Crystal & Symmetry & Case & Functional & Remark & Result \\
\hline
alpha-silicon nitride & - & In_Si, 6c position, (x, y, z) = (0.08, 0.51, 0) & r²SCAN with HSE06 band edges & further charges may be stable & spectral width of the emission at T = 300 K (e⁻ capture, initial q = 0) 0.63 eV \\
orthorhombic Si2(CN2)N2 & Aea2 & Ge_C & r²SCAN with HSE06 band edges & further charges may be stable & spectral width of the emission at T = 300 K (e⁻ capture, initial q = 0) 0.84 eV \\
orthorhombic La3InO6 & Cmc2_1 & Mg_La, crystallographic site 8b, atomic coordinates (0.2, 0.39, 0.04) & r²SCAN with HSE06 band edges & further charges may be stable & spectral width of the emission at T = 300 K (e⁻ capture, initial q = 0) 0.76 eV \\
orthorhombic BaGa2Se4 & Cccm & F_Se, 8l site at (0.24, 0.91, 0) & r²SCAN+rVV10 with HSE06 band edges & - & luminescence band width at 300 K for capture of a hole by the defect with charge 0 0.56 eV \\
orthorhombic yttrium tungstate & Pbcn & Y_i & r²SCAN with HSE06 band edges & further charges may be stable & luminescence band width at 300 K for capture of a hole by the defect with charge +2 0.81 eV \\
tetragonal RbIO4 (rubidium periodate) & I4_1/a & Cl_O & r²SCAN with HSE06 band edges & - & luminescence band width at 300 K for capture of a hole by the defect with charge 0 0.72 eV \\
monoclinic Al4SnSe7 & Pc & Fe_Al, Wyckoff position 2a (0.5, 0.07, 0.0) & r²SCAN+rVV10 with HSE06 band edges & further charges may be stable & spectral width of the emission at T = 300 K (e⁻ capture, initial q = 0) 0.34 eV \\
tetragonal Ba4TiSb4 & P4_2/nmc & H_i & r²SCAN+rVV10 with HSE06 band edges & - & luminescence band width at 300 K for capture of a hole by the defect with charge 0 0.26 eV \\
tetragonal ZrO2 (zirconia) & P4_2/nmc & Ru_Zr & HSE06 & further charges may be stable & spectral width of the emission at T = 300 K (e⁻ capture, initial q = 0) 0.75 eV \\
Ca3B2N4 & Pnnm & Ca vacancy, site 2a at 0 0 0 & r²SCAN with HSE06 band edges & further charges may be stable & spectral width of the emission at T = 300 K (e⁻ capture, initial q = -1) 0.56 eV \\
rhombohedral Ag2Cd3P10 & R3m & Ge_P, Wyckoff position 3a (0, 0, 0.53) & r²SCAN with HSE06 band edges & - & spectral width of the emission at T = 300 K (e⁻ capture, initial q = 0) 0.23 eV \\
In2Te3 & I41md & interstitial Te & r²SCAN+rVV10 with HSE06 band edges & further charges may be stable & luminescence band width at 300 K for capture of a hole by the defect with charge -2 0.31 eV \\
orthorhombic KTaP2O6(P2O7) & P2_12_12_1 & H_i & r²SCAN with HSE06 band edges & - & luminescence band width at 300 K for capture of a hole by the defect with charge 0 0.81 eV \\
tetragonal Cu2InAlSe4 & I-4 & Sn_In & r²SCAN with HSE06 band edges & - & luminescence band width at 300 K for capture of a hole by the defect with charge 0 0.29 eV \\
Ba3(VO)2(PO4)4 & P-1 & C on O's site, site 2i at 0.05 0.48 0.13 & r²SCAN with HSE06 band edges & further charges may be stable & luminescence band width at 300 K for capture of a hole by the defect with charge +1 0.68 eV \\
orthorhombic Rb2PbO3 & Pnma & Al_Pb & r²SCAN with HSE06 band edges & - & luminescence band width at 300 K for capture of a hole by the defect with charge -1 0.52 eV \\